HSE06 predicts that LaCuO3 (Ama2) has a volume of the unit cell (20 atoms) of 276.9 Å³ and a volume per atom of 13.84 Å³. r2SCAN predicts that Ta2O3I4 (R3) has a volume of the conventional unit cell (hexagonal axes) of 1797 Å³ and a number of atoms in the cell of 54. r2SCAN predicts that silicon (I4/mcm) has a unit-cell volume (16 atoms) of 361.6 Å³. HSE06 predicts that magnesium orthogermanate (R-3) has a volume of the unit cell (hexagonal axes, 126 atoms) of 1683 Å³. PBE predicts that SrZrN2 (R-3m) has a unit cell volume (hexagonal axes) of 176.4 Å³ and a number of atoms in the cell of 12. SevenNet-l3i5 (machine-learned potential) predicts that barium orthosilicate (I4/mmm) has a volume of the conventional unit cell of 203.4 Å³ and a number of formula units Z of 2. vdW-DF3-opt2 predicts that WMoS4 (P-6m2) has a unit cell volume of 106.9 Å³ and a number of formula units Z of 1. r2SCAN gives Ag2PbSnO4 (P-6m2) a unit cell volume (Z = 1) of 134.0 Å³. r²SCAN+SOC gives CaZn2GaSi (I-4m2) a volume of the unit cell (10 atoms) of 181.9 Å³. r²SCAN+rVV10 predicts that YFe2SiC (Cmcm) has a volume of the conventional unit cell (20 atoms) of 269.0 Å³. MACE-MPA-0 (machine-learned potential) predicts that InGaAl3P2As3 (Cm) has a unit cell volume of 467.8 Å³ and a number of atoms in the cell of 20. r2SCAN predicts that BiSc4O5 (I-4m2) has a cell volume of 296.4 Å³ and a number of formula units Z of 2. r2SCAN gives Ba2Zn3In5 (P-4m2) a cell volume of 267.0 Å³, a number of atoms in the cell of 10 and a volume per atom of 26.70 Å³. r2SCAN predicts that LaCuO2 (P6_3/mmc) has a unit-cell volume (8 atoms) of 144.6 Å³. PBEsol gives Mg6STe4Se (C2) a unit cell volume of 562.7 Å³ and a number of formula units Z of 2. r²SCAN+U gives Cu2Co3O4 (P2) a unit cell volume (Z = 1) of 108.0 Å³ and a volume per atom of 12.00 Å³. r2SCAN gives Sc4O (Pm-3m) a unit cell volume (Z = 1) of 95.05 Å³ and a volume per atom of 19.01 Å³. PET-MAD-S 1.6+D3(BJ) (machine-learned potential) gives diindium pentatelluride (Cmc2_1) a unit cell volume (28 atoms) of 967.6 Å³ and a volume per atom of 34.56 Å³. r2SCAN gives LaScGa6 (P4/mmm) a unit cell volume (Z = 1) of 156.1 Å³. optB86b-vdW gives Pb2SnC6N3H24I7Br2 (P1) a unit cell volume of 769.9 Å³ and a number of atoms in the cell of 45. r2SCAN predicts that corundum-type vanadium(III) oxide has a cell volume (hexagonal axes) of 301.7 Å³ and a number of atoms in the cell of 30. HSE06 predicts that CuGaTeS (Cc) has a conventional cell volume (Z = 4) of 367.2 Å³. HSE06 predicts that YCo2GeAs (Fmm2) has a unit cell volume (20 atoms) of 314.7 Å³ and a volume per atom of 15.73 Å³. PBEsol gives In2BNAs2 (P3m1) a conventional cell volume (6 atoms) of 114.8 Å³.